Simulation summary

Formula; Symmetry; System; Method; Result
monoclinic InZnAgTe₃; No. 8; temperature: 300; self-consistent phonons (a learned potential corrected by r2SCAN, on DFT's structure as the potential relaxed it when warm); "vibrational contribution to the free energy at 300 K by SCPH with an interatomic potential corrected to the r2SCAN level -62.2 meV atom⁻¹; SCPH vibrational entropy S_vib at 300 K (r2SCAN-corrected potential) 273.6 J/(mol K); dynamical stabilization temperature (SCPH, r2SCAN-corrected potential) 0.0 K; lattice anharmonicity σ at 300 K (SCPH with an r²SCAN-corrected force field, zero-point effects omitted) 0.28"
trigonal Cu₂₁Mn₃Si₃O₃₂P₅; No. 143; temperature: 300; self-consistent phonons (a learned potential corrected by r2SCAN, on DFT's structure as the potential relaxed it when warm); "vibrational contribution to the free energy at 300 K by SCPH with an interatomic potential corrected to the r2SCAN level 27.4 meV atom⁻¹; SCPH vibrational entropy S_vib at 300 K (r2SCAN-corrected potential) 1581 J/(mol K); lattice anharmonicity σ at 300 K (SCPH with an r²SCAN-corrected force field, zero-point effects omitted) 0.28"